When La₂Pt₄Zn₅ (space group No. 69) is calculated with DFT-r2SCAN, the resistivity times mean free path along worst axis is 24.4 ×10⁻¹⁶ Ω m².

When RbNaLiBr₃ (space group No. 12) is calculated with DFT-HSE06, the calculated least direct gap is 5.36 eV, the calculated band gap with spin-orbit coupling is 5.21 eV and the calculated least direct gap with spin-orbit coupling is 5.21 eV.